## Ba2CdO3 [Pnma]
r2SCAN+rVV10 results
unit cell volume (Z = 4): 459.1 Å³

## Ti3Ir3GeSi2 [P-6]
MACE-MPA-0 (machine-learned potential) results
unit cell volume (Z = 1): 133.0 Å³

## trigonal Ga5La3O14Sn [#150]
MACE-MPA-0 (machine-learned potential) results
unit cell volume (23 atoms): 314.5 Å³
volume per atom: 13.67 Å³

## YHg2Ga2 [I4/mmm]
PBEsol results
unit cell volume (10 atoms): 213.8 Å³
volume per atom: 21.38 Å³

## tetragonal PtRu [#123]
PET-OMat-S (machine-learned potential) results
unit cell volume: 29.29 Å³
number of atoms in the cell: 2
volume per atom: 14.64 Å³

## orthorhombic Al4As2PSb [#38]
PET-OMat-S (machine-learned potential) results
unit cell volume: 390.9 Å³
number of formula units Z: 2

## tetragonal titanium diantimonide (TiSb2) [#140]
PET-OMat-S (machine-learned potential) results
unit cell volume: 263.8 Å³
number of atoms in the cell: 12
volume per atom: 21.98 Å³

## orthorhombic Co2Ga3U3 [#63]
r2SCAN results
unit cell volume (32 atoms): 609.6 Å³

## orthorhombic AlBa [#63]
LDA results
unit cell volume: 275.6 Å³
number of formula units Z: 4
volume per atom: 34.45 Å³

## orthorhombic CuScSrTe3 [#63]
PET-OMAD-S (machine-learned potential) results
unit cell volume (24 atoms): 641.4 Å³
volume per atom: 26.73 Å³

## monoclinic C7H3F2P [#11]
r2SCAN+D4 results
unit cell volume (26 atoms): 341.2 Å³

## AgInSb [Ima2]
LDA results
unit cell volume: 268.7 Å³
number of formula units Z: 4
volume per atom: 22.39 Å³

## PtAl4Si [P4/mmm]
BEEF-vdW results
unit cell volume (Z = 1): 106.2 Å³

## tetragonal LuO4Sb [#141]
N12 results
unit cell volume: 335.5 Å³
number of atoms in the cell: 24

## tetragonal LaZn4 [#139]
r2SCAN results
unit cell volume: 193.7 Å³
number of formula units Z: 2
volume per atom: 19.37 Å³

## tetragonal Au2HgSc3 [#123]
r2SCAN results
unit cell volume (6 atoms): 120.2 Å³